DFT results

When ordered InSe<sub>0.75</sub>S<sub>0.25</sub> (P6<sub>3</sub>mc, No. 186) (gap: HSE06, wavelength: 1550, height: 310) is calculated with an index that was given by hand (remark: with an index that was given by hand), the minimum center-to-center spacing of two waveguides at a wavelength of 1550 nm is 1302 nm and the maximum principal index of refraction at λ = 1550 nm is 2.88.

We ran PBEsol on the (100) surface of InGaAl2P4 (I-42m) (8.4 Å film) and found that its calculated direct gap E<sub>g</sub>,dir is 1.150 eV.

We ran vdW-DF2 on Ti<sub>3</sub>Mo<sub>4</sub> (I4/mmm, No. 139) and found that its average volume per atom is 17.0 A^3/atom.

We ran r²SCAN+U on Li<sub>2</sub>VO(P<sub>2</sub>O<sub>7</sub>) (P2<sub>1</sub>/c, No. 14) and found that its average Bader charge of Li is 0.92 e, its average Bader charge of V is 2.21 e, its average Bader charge of P is 3.88 e and its average Bader charge of O is -1.48 e.